hexagonal DyPdIn [P-62m, hexagonal] / r2SCAN / plasma frequency 3.8 eV / Fermi velocity vF (rms) 0.35 ×10⁶ m/s / D(EF) including both spins 0.97 per eV per atom / λ 0.83 / electron-phonon coupling parameter for transport 0.77 / phonon energy ħω where cumulative λtr(ω) reaches λtr/2 10 meV
YCu2Si2 [I4/mmm] / r2SCAN / Drude plasma frequency in the a direction 5.1 eV / ħω_p,c 5.1 eV
Sr2IrPt3Al4 [P-4m2] / PBEsol + spin-orbit coupling / plasma frequency 3.7 eV / Fermi velocity vF (rms) 0.46 ×10⁶ m/s / logarithmic average phonon frequency ω_log 13 meV / root-mean-square phonon energy ħω_2 weighted by electron–phonon coupling 20 meV / electron-phonon coupling constant λ times mean square phonon energy 130 meV² / median phonon energy weighted by α²F(ω)/ω 11 meV
YIr2Si2 [I4/mmm] / r2SCAN / plasma frequency 4.5 eV / Fermi velocity vF (rms) 0.56 ×10⁶ m/s / D(EF) including both spins 0.40 per eV per atom / λ 0.34 / electron-phonon coupling parameter for transport 0.35 / phonon energy ħω where cumulative λtr(ω) reaches λtr/2 17 meV
tetragonal PrPt3B [P4mm, tetragonal] / r2SCAN / plasma frequency 3.8 eV / Fermi velocity vF (rms) 0.88 ×10⁶ m/s / D(EF) including both spins 0.11 per eV per atom / λ 0.10 / electron-phonon coupling parameter for transport 0.10 / phonon energy ħω where cumulative λtr(ω) reaches λtr/2 13 meV
beta-NiGa / r2SCAN / plasma frequency 7.4 eV / Fermi velocity vF (rms) 0.79 ×10⁶ m/s / logarithmic average phonon frequency ω_log 13 meV / root-mean-square phonon energy ħω_2 weighted by electron–phonon coupling 15 meV / electron-phonon coupling constant λ times mean square phonon energy 110 meV² / median phonon energy weighted by α²F(ω)/ω 13 meV
BaZn2Sn2 [P4/nmm] / r2SCAN / plasma frequency 4.7 eV / Fermi velocity vF (rms) 0.96 ×10⁶ m/s / logarithmic average phonon frequency ω_log 8.6 meV / root-mean-square phonon energy ħω_2 weighted by electron–phonon coupling 12 meV / electron-phonon coupling constant λ times mean square phonon energy 49 meV² / median phonon energy weighted by α²F(ω)/ω 9.0 meV
orthorhombic HoPtSi [Pnma, orthorhombic] / r2SCAN / plasma frequency 4.2 eV / Fermi velocity vF (rms) 0.56 ×10⁶ m/s / logarithmic average phonon frequency ω_log 13 meV / root-mean-square phonon energy ħω_2 weighted by electron–phonon coupling 18 meV / electron-phonon coupling constant λ times mean square phonon energy 150 meV² / median phonon energy weighted by α²F(ω)/ω 12 meV
ScHfB4 [P6/mmm] / PBEsol + spin-orbit coupling / plasma frequency 5.4 eV / Fermi velocity vF (rms) 0.70 ×10⁶ m/s / logarithmic average phonon frequency ω_log 49 meV / root-mean-square phonon energy ħω_2 weighted by electron–phonon coupling 60 meV / electron-phonon coupling constant λ times mean square phonon energy 880 meV² / median phonon energy weighted by α²F(ω)/ω 62 meV
hexagonal PaPt3 [P63/mmc, hexagonal] / r2SCAN / plasma frequency 3.4 eV / Fermi velocity vF (rms) 0.42 ×10⁶ m/s / D(EF) including both spins 0.45 per eV per atom / λ 0.29 / electron-phonon coupling parameter for transport 0.28 / phonon energy ħω where cumulative λtr(ω) reaches λtr/2 9.4 meV
hexagonal ZrMoP [P-62m, hexagonal] / r2SCAN / plasma frequency 2.4 eV / Fermi velocity vF (rms) 0.31 ×10⁶ m/s / logarithmic average phonon frequency ω_log 24 meV / root-mean-square phonon energy ħω_2 weighted by electron–phonon coupling 27 meV / electron-phonon coupling constant λ times mean square phonon energy 210 meV² / median phonon energy weighted by α²F(ω)/ω 24 meV
La2Ru2Zn3 [C2/m] / r2SCAN / plasma frequency 2.8 eV / Fermi velocity vF (rms) 0.33 ×10⁶ m/s / D(EF) including both spins 0.57 per eV per atom / λ 0.71 / electron-phonon coupling parameter for transport 0.65 / phonon energy ħω where cumulative λtr(ω) reaches λtr/2 9.1 meV
rhombohedral Zr3TiN4 [R-3m, rhombohedral] / r2SCAN / plasma frequency 7.0 eV / Fermi velocity vF (rms) 0.79 ×10⁶ m/s / D(EF) including both spins 0.35 per eV per atom / λ 0.83 / electron-phonon coupling parameter for transport 1.04 / phonon energy ħω where cumulative λtr(ω) reaches λtr/2 25 meV
tetragonal TaSi2 [I4/mmm, tetragonal] / r2SCAN / plasma frequency 5.9 eV / Fermi velocity vF (rms) 0.86 ×10⁶ m/s / logarithmic average phonon frequency ω_log 26 meV / root-mean-square phonon energy ħω_2 weighted by electron–phonon coupling 31 meV / electron-phonon coupling constant λ times mean square phonon energy 300 meV² / median phonon energy weighted by α²F(ω)/ω 32 meV [experimental value: TaSi2 (P6222): plasma energy 2.7 eV (optical)]
hexagonal LaYPd4Sn2 [P-6m2, hexagonal] / r2SCAN / plasma frequency 4.8 eV / Fermi velocity vF (rms) 0.61 ×10⁶ m/s / D(EF) including both spins 0.50 per eV per atom / λ 0.44 / electron-phonon coupling parameter for transport 0.45 / phonon energy ħω where cumulative λtr(ω) reaches λtr/2 9.8 meV
tetragonal SrAg2Si2 [I4/mmm, tetragonal] / r2SCAN / plasma frequency 5.4 eV / Fermi velocity vF (rms) 0.90 ×10⁶ m/s / logarithmic average phonon frequency ω_log 18 meV / root-mean-square phonon energy ħω_2 weighted by electron–phonon coupling 24 meV / electron-phonon coupling constant λ times mean square phonon energy 150 meV² / median phonon energy weighted by α²F(ω)/ω 25 meV
hexagonal Mg2Ga [P-62c, hexagonal] / r2SCAN / plasma frequency 4.2 eV / Fermi velocity vF (rms) 0.67 ×10⁶ m/s / D(EF) including both spins 0.29 per eV per atom / λ 0.46 / electron-phonon coupling parameter for transport 0.52 / phonon energy ħω where cumulative λtr(ω) reaches λtr/2 11 meV